Calculated properties

* As2CaMgSr (space group Cmc21, #36): r2SCAN+rVV10 volume of the conventional unit cell (Z = 4) 524.8 Å³